Computed values

| Formula | Space group | Theory | Largest atomic moment [μB] | Magnetisation [T] | Size of the spin polarisation at Fermi level [%] | Lead of parallel spins over the best other order [meV per magnetic atom] |
|---|---|---|---|---|---|---|
| Co4 Fe1 Ni1 | P-6 | r2SCAN | 2.87 | 1.87 | 74 | 125 |